When orthorhombic Sr3Pd3Sn intermetallic in Cmcm is calculated with r2SCAN+rVV10, the unit cell volume (28 atoms) is 724.9 Å³.